Y4PdSn3 (Pmm2) by r²SCAN => electrons per atom (filled shells, Y 4d) 2.0, band centre from the Fermi level (filled shells, Y 4d) -1.80 eV, electrons per atom (filled shells, Pd 4d) 9.3, band centre from the Fermi level (filled shells, Pd 4d) -3.12 eV, electrons per atom (filled shells, Sn 5s) 1.3, band centre from the Fermi level (filled shells, Sn 5s) -7.62 eV
tetragonal Fr5AuO2Te (#123) by r²SCAN+rVV10 => electrons per atom (filled shells, Te 5p) 5.3, band centre from the valence band top (filled shells, Te 5p) -1.25 eV
monoclinic Cs2BaPb2Se4 (#12) by r²SCAN+rVV10 => electrons per atom (filled shells, Cs 5p) 6.0, band centre from the valence band top (filled shells, Cs 5p) -8.47 eV, electrons per atom (filled shells, Ba 5p) 6.0, band centre from the valence band top (filled shells, Ba 5p) -12.32 eV, electrons per atom (filled shells, Pb 6s) 1.8, band centre from the valence band top (filled shells, Pb 6s) -7.42 eV
tetragonal CuAgAl (#107) by r²SCAN => electrons per atom (filled shells, Cu 3d) 9.8, band centre from the Fermi level (filled shells, Cu 3d) -3.59 eV, electrons per atom (filled shells, Ag 4d) 9.8, band centre from the Fermi level (filled shells, Ag 4d) -5.91 eV, electrons per atom (filled shells, Al 3p) 2.7, band centre from the Fermi level (filled shells, Al 3p) -4.19 eV
tetragonal Ti10RhSb5 (#97) by r²SCAN => electrons per atom (filled shells, Ti 3d) 3.0, band centre from the Fermi level (filled shells, Ti 3d) -1.46 eV, electrons per atom (filled shells, Rh 4d) 8.3, band centre from the Fermi level (filled shells, Rh 4d) -2.97 eV, electrons per atom (filled shells, Sb 5s) 1.5, band centre from the Fermi level (filled shells, Sb 5s) -10.51 eV
orthorhombic BaPrSn2S6 (#26) by r²SCAN => electrons per atom (filled shells, Ba 5p) 6.0, band centre from the valence band top (filled shells, Ba 5p) -12.48 eV, electrons per atom (filled shells, Pr 5d) 1.8, electrons per atom (filled shells, Sn 5s) 1.4, band centre from the valence band top (filled shells, Sn 5s) -7.18 eV, electrons per atom (filled shells, Sn 5p) 1.9
monoclinic RbC4O2N2H3S (#12) by r²SCAN => electrons per atom (filled shells, N 2p) 3.7, band centre from the valence band top (filled shells, N 2p) -6.77 eV, electrons per atom (filled shells, H 1s) 0.6, band centre from the valence band top (filled shells, H 1s) -7.62 eV, electrons per atom (filled shells, S 3p) 4.5, band centre from the valence band top (filled shells, S 3p) -1.59 eV
monoclinic RbZn(HSeO3)2Cl (#13) by r²SCAN => electrons per atom (filled shells, Rb 4p) 6.0, band centre from the valence band top (filled shells, Rb 4p) -8.30 eV, electrons per atom (filled shells, Zn 3d) 10, band centre from the valence band top (filled shells, Zn 3d) -4.16 eV, electrons per atom (filled shells, H 1s) 0.4, band centre from the valence band top (filled shells, H 1s) -6.68 eV
Ac3Si2O7Cl3 (P21) by r²SCAN => electrons per atom (filled shells, O 2p) 5.0, band centre from the valence band top (filled shells, O 2p) -2.05 eV, electrons per atom (filled shells, Cl 3p) 5.3, band centre from the valence band top (filled shells, Cl 3p) -1.37 eV
monoclinic La3Ag4Si2 (#12) by r²SCAN => electrons per atom (filled shells, Si 3p) 3.3, band centre from the Fermi level (filled shells, Si 3p) -2.02 eV
hexagonal Y3RhGa3Ge2 (#189) by r²SCAN => electrons per atom (filled shells, Y 4d) 2.1, band centre from the Fermi level (filled shells, Y 4d) -2.88 eV, electrons per atom (filled shells, Rh 4d) 8.3, band centre from the Fermi level (filled shells, Rh 4d) -3.03 eV, electrons per atom (filled shells, Ga 4s) 1.1, band centre from the Fermi level (filled shells, Ga 4s) -7.17 eV
rhombohedral Fe6IrGe (#166) by r²SCAN => electrons per atom (filled shells, Fe 3d) 6.7, band centre from the Fermi level (filled shells, Fe 3d) -2.85 eV, electrons per atom (filled shells, Ir 5d) 8.1, band centre from the Fermi level (filled shells, Ir 5d) -3.52 eV, electrons per atom (filled shells, Ge 4s) 1.5, band centre from the Fermi level (filled shells, Ge 4s) -9.98 eV
hexagonal Ba2NiAuAs2 (#187) by r²SCAN+rVV10 => electrons per atom (filled shells, Ba 5p) 6.0, band centre from the Fermi level (filled shells, Ba 5p) -13.33 eV, electrons per atom (filled shells, Ni 3d) 9.0, band centre from the Fermi level (filled shells, Ni 3d) -0.99 eV, electrons per atom (filled shells, Au 5d) 9.7, band centre from the Fermi level (filled shells, Au 5d) -4.86 eV
hexagonal BaRh2In (#194) by r²SCAN => electrons per atom (filled shells, In 5p) 2.2, band centre from the Fermi level (filled shells, In 5p) -2.61 eV
FeNi2PdPt (P21/m) by r²SCAN => electrons per atom (filled shells, Pt 5d) 9.1, band centre from the Fermi level (filled shells, Pt 5d) -3.58 eV
orthorhombic RbEr2Cu3S5 (#63) by r²SCAN => electrons per atom (filled shells, Rb 4p) 6.0, band centre from the valence band top (filled shells, Rb 4p) -11.04 eV, electrons per atom (filled shells, Er 5d) 2.0, electrons per atom (filled shells, Cu 3d) 9.7, band centre from the valence band top (filled shells, Cu 3d) -1.95 eV, electrons per atom (filled shells, S 3p) 4.9